Computed values

When BaAgIn4 (Cmcm) is calculated with r2SCAN meta-GGA, the conventional cell volume (24 atoms) is 653.8 Å³. We ran r2SCAN meta-GGA on Al6CuNi5 (Immm) and found that its conventional cell volume is 334.1 Å³ and its number of atoms in the cell is 24. When monoclinic ordered Cs₀.₅Rb₁.₅InBr₃ (C2/m) is calculated with r2SCAN+rVV10, the conventional cell volume is 953.5 Å³ and the number of atoms in the cell is 24. When tetragonal YTiZr₆Cu₄ (I4mm) is calculated with HSE06 hybrid DFT, the conventional cell volume is 469.8 Å³, the number of formula units Z is 2 and the volume per atom is 19.58 Å³. We ran MACE-MPA-0+D3(BJ) (machine-learned potential) on tetragonal ordered GaAs₀.₄Sb₀.₆ (I-4m2) and found that its conventional cell volume is 525.6 Å³, its number of atoms in the cell is 20 and its volume per atom is 26.28 Å³. When tetragonal YScIn₂N₄ (I4/mmm) is calculated with HSE06 hybrid DFT, the conventional cell volume (Z = 2) is 204.3 Å³. We ran r2SCAN+rVV10 on trigonal La₂C (P-3m1) and found that its conventional cell volume is 81.78 Å³ and its number of formula units Z is 1. When triclinic ordered BaAl₁.₅Ga₀.₅O₄ (P1) is calculated with DFT (PBEsol), the conventional cell volume (14 atoms) is 208.9 Å³. When monoclinic Cs₂ZnSnTe₄ (C2/c) is calculated with r2SCAN+rVV10, the conventional cell volume (64 atoms) is 2609 Å³ and the volume per atom is 40.77 Å³. When orthorhombic VZr₂TiN₄ (Cmmm) is calculated with DFT (PBEsol), the conventional cell volume is 168.9 Å³ and the number of atoms in the cell is 16. We ran r2SCAN meta-GGA on VSeCl (I41md) and found that its conventional cell volume is 525.4 Å³ and its number of atoms in the cell is 24. When trigonal Rb₃Cd₂ZnF₉ (P-3m1) is calculated with r2SCAN meta-GGA, the conventional cell volume is 239.4 Å³, the number of atoms in the cell is 15 and the volume per atom is 15.96 Å³. We ran r2SCAN+D4 on monoclinic ScOF (P2₁/c) and found that its conventional cell volume (Z = 4) is 136.2 Å³. We ran r2SCAN meta-GGA on Ca10MgCd (I4/mmm) and found that its conventional cell volume is 926.4 Å³ and its number of formula units Z is 2. When orthorhombic TaVWC₃ (Imm2) is calculated with DFT (PBE), the conventional cell volume is 123.8 Å³ and the number of atoms in the cell is 12. When Hf2ZrGa3Al6 (Fmmm) is calculated with r2SCAN+SOC, the conventional cell volume is 822.6 Å³ and the number of formula units Z is 4. We ran r2SCAN+rVV10 on trigonal Ni₆Cu₃Sn₂Sb (P-3m1) and found that its conventional cell volume is 153.8 Å³, its number of formula units Z is 1 and its volume per atom is 12.82 Å³. We ran PET-MAD-S 1.6 (machine-learned potential) on tetragonal CuPS₃ (P4₂/mnm) and found that its conventional cell volume is 421.1 Å³ and its number of atoms in the cell is 20. We ran rVV10 on SmS2 (P4/nmm) and found that its conventional cell volume is 128.9 Å³, its number of formula units Z is 2 and its volume per atom is 21.49 Å³. We ran SCAN+rVV10 on tetragonal Ba₄BiTe₂Br (I4/mmm) and found that its conventional cell volume (16 atoms) is 683.9 Å³. We ran DFT (PBE) on orthorhombic YH₂ (Cmce) and found that its conventional cell volume (Z = 4) is 137.5 Å³. When monoclinic Cs₂PO₄ (P2₁/m) is calculated with r2SCAN+rVV10, the conventional cell volume (14 atoms) is 307.7 Å³. We ran HSE06 hybrid DFT on rhombohedral TlMn₁₅S₁₅Cl (R3m) and found that its conventional cell volume (hexagonal axes, 96 atoms) is 1766 Å³ and its volume per atom is 18.40 Å³. When Tl2SnF6 (P-3m1) is calculated with HSE06 hybrid DFT, the conventional cell volume is 162.5 Å³ and the number of formula units Z is 1. When CuAu-ordered Al₀.₅Ga₀.₅N is calculated with PET-OMat-S (machine-learned potential), the conventional cell volume is 44.76 Å³ and the number of atoms in the cell is 4. We ran HSE06 hybrid DFT on hexagonal ordered Sn₀.₅Si₀.₅ (P6₃mc) and found that its conventional cell volume is 108.4 Å³ and its number of atoms in the cell is 4. When tetragonal Ba₆Bi₃O₂ (I4/mmm) is calculated with r2SCAN+rVV10, the conventional cell volume (Z = 2) is 798.2 Å³. When tysonite-type BiF₃ is calculated with r2SCAN meta-GGA, the conventional cell volume (24 atoms) is 308.2 Å³. When trigonal CdSe (P3₂21) is calculated with r2SCAN+D3(BJ), the conventional cell volume is 145.6 Å³, the number of formula units Z is 3 and the volume per atom is 24.27 Å³. We ran DFT (PBEsol) on InSc3N4 (Imm2) and found that its conventional cell volume is 216.7 Å³, its number of atoms in the cell is 16 and its volume per atom is 13.54 Å³. We ran r2SCAN meta-GGA on monoclinic Ba₂Y₂S₅ (C2/m) and found that its conventional cell volume is 1081 Å³ and its number of formula units Z is 4. When SrLaAgCu (F-43m) is calculated with r2SCAN meta-GGA, the conventional cell volume is 426.9 Å³, the number of formula units Z is 4 and the volume per atom is 26.68 Å³.